Computed values

r²SCAN run on Pt₂MnSr₂ [Immm, no. 71] finished: first-neighbor distance r(Mn–Pt) = 2.64 Å, first-neighbor distance r(Sr–Pt) = 3.21 Å